| Crystal | Space group | Method | Cell volume V (72 atoms) [Å³] |
|---|---|---|---|
| lithium calcium magnesium fluoride (LiCa₇Mg₁₆F₄₈) | P1 | DFT (r2SCAN) | 929.5 |